Ba2CaAg2 [P4/mbm], Ba and Ca on each other's sites, charge: 0; r²SCAN; formation energy of a close antisite pair: 0.14 eV
ZnS [P3m1], S/Zn site exchange, charge: 0; r²SCAN (remark: ends as another defect, in which an exchanged atom lies far from the site that it was given); formation energy of a close antisite pair: 7.28 eV
SnWO4 [Pnna], Sn and W on each other's sites, charge: 0; r²SCAN; formation energy of a close antisite pair: 3.25 eV
Nd4PmTm3Se8 [R-3m], Pm/Tm site exchange, charge: 0; r2SCAN+rVV10; formation energy of a close antisite pair: -0.05 eV
CeRh3 [Pm-3m], Ce/Rh site exchange, charge: 0; r²SCAN; formation energy of a close antisite pair: 2.83 eV
SrAl2Ge2 [P-3m1], Al and Ge on each other's sites, charge: 0; r²SCAN; formation energy of a close antisite pair: 2.22 eV
2H delafossite AgAlO2, Ag/Al site exchange, charge: 0; r²SCAN; formation energy of a close antisite pair: 7.78 eV